DFT results

Calculations on MnNi2InN (P4/mmm, #123) with r²SCAN yield a colour parameter L* of 73, a color coordinate a* of -1, a b* value of 3 and a CIE 1976 a,b chroma of 3. Calculations on a substitutional La impurity at the Ca site in Ca2Al2Hf2O9 (Pbcn, #60) (at the chemical potential limit most favorable to the defect) with r2SCAN with HSE06 band edges (remark: further charges may be stable) yield a formation energy E_f of the defect with charge +1 for a Fermi level at the top of the valence band of -4.31 eV. With r²SCAN, we obtain for Zr2Pt9In (P4/mmm) an electric field gradient Vzz at Zr of -0.18 ×10²¹ V/m², an EFG asymmetry parameter η at the Zr site of 0.00, a magnitude of e²qQ/h at the Zr site of 0.778 MHz, a highest ν_NQR(Zr) of 0.233 MHz, an electric field gradient Vzz at In of 1.88 ×10²¹ V/m² and an EFG asymmetry parameter η at the In site of 0.00. Calculations on MgAgZnAl2 (I4mm) with r²SCAN yield an average net Bader charge per Mg atom of 1.57 e, an average net Bader charge per Ag atom of -1.70 e, an average net Bader charge per Zn atom of -1.33 e and an average net Bader charge per Al atom of 0.73 e. Calculations on interstitial Co in wurtzite GaN (P63mc) with the study of a defect (r2SCAN, against HSE06's band edges) yield a defect formation energy at mid-gap under the most favorable growth conditions of 4.37 eV and a midgap interstitial formation energy E_form relative to the elemental phase of 4.27 eV. Calculations on trigonal Si3N4(10-10) with a Sb2S3(100) overlayer with r2SCAN+rVV10 yield an interfacial work of separation of 1.16 J/m², a minimum atom–atom distance between film and substrate of 2.05 Å and an interface dipole Δ of -0.55 eV. With r²SCAN, we obtain for SrCaSn2O6 (Pmc2_1, #26) a stiffness matrix element C44 of 86.6 GPa, a stiffness matrix element C55 of 98.2 GPa and a stiffness matrix element C66 of 84.4 GPa. Calculations on Ba2La2NiTe2O12 (R-3, #148) with r2SCAN+U yield an atomic volume of 13.7 A^3/atom.